{"compound": "Hf3GeN", "space_group": "Cmcm", "system": "interstitial Cl", "method": "r²SCAN", "remark": "with one N atom pushed out of its site", "ΔV on adding one Cl atom [Å³]": 17.9}